Task: estimate the r2SCAN+rVV10 result for NaCu2InI6 (C2/m).
Answer: volume of the unit cell 659.4 Å³, number of atoms in the cell 20 and volume per atom 32.97 Å³

Task: estimate the r2SCAN result for TaAu2 (I4/mmm).
Answer: volume of the unit cell (Z = 14) 737.9 Å³

Task: estimate the r2SCAN result for CaGa2 (I4_1/amd).
Answer: volume of the unit cell 269.6 Å³ and number of formula units Z 4

Q: What does PET-OMat-S (machine-learned potential) give for Mo5W (Cmmm)?
A: The volume of the unit cell is 190.2 Å³ and the number of atoms in the cell is 12.

Task: estimate the LDA result for BaTm2CuO5 (Pnma).
Answer: volume of the unit cell (Z = 4) 449.3 Å³

Q: What does r2SCAN+rVV10 give for PbIn2SnCl6 (R3)?
A: The volume of the unit cell (hexagonal axes, 30 atoms) is 873.9 Å³.

Q: What does rVV10 give for BiPTe2I2 (Pm)?
A: The volume of the unit cell is 214.7 Å³ and the number of formula units Z is 1.

Q: What does r2SCAN give for Au6Sn5 (C2/c)?
A: The volume of the unit cell is 997.5 Å³ and the number of formula units Z is 4.

Task: estimate the LDA result for Ti2Cd (I4/mmm).
Answer: volume of the unit cell (6 atoms) 102.1 Å³ and volume per atom 17.02 Å³

Q: What does PBEsol give for Ta2MoSi6 (I4/mmm)?
A: The volume of the unit cell is 252.5 Å³ and the number of atoms in the cell is 18.

Q: What does r2SCAN+rVV10 give for InTe (Pm-3m)?
A: The volume of the unit cell is 56.14 Å³ and the number of formula units Z is 1.

Task: estimate the PET-OMat-S (machine-learned potential) result for Cu2ZnSnSe2Te2 (P1).
Answer: volume of the unit cell (Z = 1) 212.3 Å³ and volume per atom 26.54 Å³

Q: What does r2SCAN give for PtAu2Sn2Ge2 (C2/m)?
A: The volume of the unit cell is 289.8 Å³ and the number of formula units Z is 2.

Q: What does r2SCAN+rVV10 give for LiPbBiCl6 (P-31c)?
A: The volume of the unit cell is 488.3 Å³, the number of atoms in the cell is 18 and the volume per atom is 27.13 Å³.

Q: What does r2SCAN give for CuCo2Mn3O8 (P-1)?
A: The volume of the unit cell (Z = 1) is 144.3 Å³ and the volume per atom is 10.31 Å³.

Task: estimate the Stillinger-Weber (force field) result for ordered Cd0.25Zn0.75S0.25Se0.75 (Cm).
Answer: volume of the unit cell (16 atoms) 371.8 Å³

Q: What does PBEsol give for zircon-type lutetium orthovanadate?
A: The volume of the unit cell (24 atoms) is 298.7 Å³.

Q: What does PET-MAD-S 1.6 (machine-learned potential) give for AuGaPAs (R3m)?
A: The volume of the unit cell (hexagonal axes) is 263.7 Å³ and the number of atoms in the cell is 12.

Q: What does HSE06+D3 give for mullite-type Bi2Fe4O9 (remark: D3 may have made this false)?
A: The volume of the unit cell is 397.8 Å³ and the number of atoms in the cell is 30.

Task: estimate the r2SCAN result for half-Heusler lanthanum platinum bismuthide.
Answer: volume of the unit cell 334.0 Å³ and number of formula units Z 4

Q: What does PET-OMAD-S (machine-learned potential) give for YScRhPt (P4mm)?
A: The volume of the unit cell is 73.08 Å³ and the number of atoms in the cell is 4.

Q: What does PBEsol give for FeCo3Ga4 (Im-3m)?
A: The volume of the unit cell (16 atoms) is 183.2 Å³ and the volume per atom is 11.45 Å³.

Q: What does rev-vdW-DF2 give for GaAlAsSb (Pmm2)?
A: The volume of the unit cell is 107.4 Å³ and the number of formula units Z is 1.

Q: What does PET-OMat-S (machine-learned potential) give for Au2InSb (P4/mmm) (remark: doubtful: it relaxed to a cell whose proportions differ from the given one's by over 8%)?
A: The volume of the unit cell is 88.08 Å³ and the number of atoms in the cell is 4.